First-principles data

r²SCAN+rVV10 run on SrCuBi₂ [I4/mmm, #139] finished: colour CIELAB (L*) = 66, colour CIELAB (a*) = 23, colour CIELAB (b*) = -1, colour CIELAB (C*) = 23